r2SCAN predicts that NbRu<sub>2</sub>In in Fm-3m has a conventional cell volume (Z = 4) of 254.9 Å³.
r2SCAN+rVV10 predicts that zinc-blende MgS has a conventional cell volume of 180.0 Å³ and a number of atoms in the cell of 8.
r2SCAN+D3(BJ) predicts that CH<sub>4</sub> in I-43m (remark: doubtful: two programs disagree under rVV10) has a conventional cell volume of 92.07 Å³ and a number of atoms in the cell of 10.
MS-PBEl predicts that CaMgLa<sub>4</sub>Se<sub>2</sub>S<sub>4</sub> in Pm has a conventional cell volume of 301.4 Å³, a number of formula units Z of 1 and a volume per atom of 25.12 Å³.
PBEsol predicts that ordered Hf<sub>0.5</sub>Ti<sub>0.5</sub>O<sub>2</sub> in P2<sub>1</sub>2<sub>1</sub>2 has a conventional cell volume of 133.8 Å³, a number of atoms in the cell of 12 and a volume per atom of 11.15 Å³.
MEAM (force field) predicts that CrCo<sub>3</sub> in Pm-3m has a conventional cell volume of 44.31 Å³ and a number of formula units Z of 1.
optB86b-vdW predicts that AuSe<sub>3</sub> in P2/c has a conventional cell volume (16 atoms) of 379.8 Å³ and a volume per atom of 23.74 Å³.
LDA predicts that KCoSe2 in R3m has a conventional cell volume (hexagonal axes) of 239.7 Å³ and a number of formula units Z of 3.
HSE06 predicts that TiPt<sub>2</sub>Al<sub>5</sub> in I4/mmm has a conventional cell volume (16 atoms) of 242.1 Å³.
r2SCAN+U+rVV10 gives ZnCoI<sub>4</sub> in I4<sub>1</sub>/a a conventional cell volume (24 atoms) of 857.0 Å³.
r2SCAN gives Cr in Im-3m a conventional cell volume of 25.98 Å³ and a number of atoms in the cell of 2.
r2SCAN gives Nb<sub>5</sub>N<sub>4</sub> in Cm a conventional cell volume of 1267 Å³ and a number of atoms in the cell of 108.
PET-OMat-S (machine-learned potential) gives Sr2CoIn2O6 in C2/m a conventional cell volume of 349.1 Å³, a number of atoms in the cell of 22 and a volume per atom of 15.87 Å³.
r2SCAN+rVV10 predicts that MnAl<sub>3</sub> in P6<sub>3</sub>/mmc has a conventional cell volume of 367.0 Å³ and a number of formula units Z of 6.
r2SCAN predicts that Sc<sub>3</sub>HfPd<sub>4</sub> in R-3m has a conventional cell volume (hexagonal axes, 24 atoms) of 433.4 Å³.
PBEsol predicts that ordered Sc<sub>3</sub>Zr<sub>0.5</sub>Ti<sub>0.5</sub>O in Cm has a conventional cell volume of 358.6 Å³ and a number of atoms in the cell of 20.